tetragonal BeMgP4Si2 [I-4]
functional: DFT-r2SCAN
3p-projected electron count per Si site in the occupied bands: 2.4
3p-projected electron count per P site in the occupied bands: 3.9
phosphorus 3p band centre (filled states only, valence band top at zero): -2.65 eV

WFeGe [F-43m]
functional: DFT-r2SCAN
Pugh's ductility index (B/G): 1.97
P-wave velocity VP: 5.76 km/s
shear-wave speed cs: 3.16 km/s
mean acoustic wave velocity: 3.53 km/s
θ_Debye: 430 K
minimum phonon thermal conductivity: 1.1 W/mK

tetragonal Ba2Cu2NbNdO8 [P4/mmm]
functional: DFT-r2SCAN
remark: has imaginary modes
largest imaginary phonon frequency: -116 cm⁻¹
highest phonon frequency ω_max: 909 cm⁻¹
highest LO phonon frequency at Γ: 673 cm⁻¹

tetragonal Pd2ScZr [P4/mmm]
functional: DFT-r2SCAN
imaginary part of the interband dielectric function at 3 eV: 5.1
imaginary part of the interband dielectric function at 5 eV: 13

orthorhombic BaMgSe4Sr2 [Cmcm]
functional: r2SCAN+rVV10
elastic modulus c44: 8.3 GPa
elastic modulus c55: 24.7 GPa
elastic modulus c66: 31.9 GPa

trigonal As2C2NbTi3 [P3m1]
functional: DFT-r2SCAN
colour parameter L*: 74
CIE a*: 0.00
b* coordinate in CIELAB colour space: 0.00
chroma C*: 1

rhombohedral ordered TaSi1.5Ge0.5C2 [R3m], 6 GPa
functional: DFT-r2SCAN
lowest zone-centre optic mode frequency (negative when imaginary): 51.79 cm⁻¹

orthorhombic AmCdO7SbTi [Imma]
functional: r2SCAN shifted to the HSE06 gap
calculated absorption edge offset above Eg: 0.19 eV
lowest photon energy with direct absorption coefficient α_dir ≥ 10 μm⁻¹: 2.78 eV
optical absorption coefficient for vertical transitions at a wavelength of 589 nm: 0.00 per μm
ideal solar cell efficiency η (thickness L = 0.5 μm, direct absorption): 5.9 %

tetragonal BiInNSr2 [P4/mmm]
functional: r2SCAN+rVV10
shear modulus: 37.6 GPa
Young's modulus (Y): 91.5 GPa
ν: 0.22
D_calc: 6.59 g/cm3
bulk modulus: 53.2 GPa
universal anisotropic index: 0.09

cubic Al12Nb [Im-3]
functional: PBEsol+DMFT at 600 K with a fixed double counting, paramagnetic
energy gap from paramagnetic DMFT: 0.0 eV
m*/m_band (DMFT): 1.04
DMFT Sommerfeld coefficient Cel/T per formula unit: 18.1 mJ/(mol K²)
highest DMFT-calculated instantaneous local moment along the quantization axis: 1.74 μB
largest long-lived local moment of the paramagnet along a single axis from dynamical mean-field theory: 0.18 μB

cubic AlFeMnTa [F-43m]
functional: DFT-r2SCAN
remark: metallic, and in good metals electrons carry most of the heat
Pugh's ductility index (B/G): 2.10
P-wave velocity VP: 5.16 km/s
shear-wave speed cs: 2.79 km/s
mean acoustic wave velocity: 3.11 km/s
θ_Debye: 381 K
minimum phonon thermal conductivity: 1.0 W/mK

orthorhombic AlAs3Sr3 [Cmce]
functional: r2SCAN+rVV10
E_hull: 0.0 meV/atom
crystal binding energy relative to isolated atoms: 3.96 eV per atom
D_calc: 4.29 g/cm3
experiment: AlAs3Sr3 (orthorhombic): density = 4.29 g/cm³ (200 K, from X-ray cell)

antimony(01-15)/YCuO2(10-10) interface
functional: r2SCAN+rVV10
remark: this method failed a lab check: work of separation
interface separation energy: 0.395 J m⁻²

monoclinic tin(II) monofluorophosphate [P2_1/c], Sb(Sn), growth conditions giving the lowest defect formation energy
functional: r2SCAN+rVV10 with HSE06 band edges
remark: further charges may be stable
formation energy with the Fermi level at midgap: 1.04 eV

TlEuMo2O8 [Pbcn]
functional: DFT-r2SCAN
magnetization: 0.36 T

triclinic HfMgMn2 [P1]
functional: DFT-r2SCAN
ΔEf: -0.09 eV per atom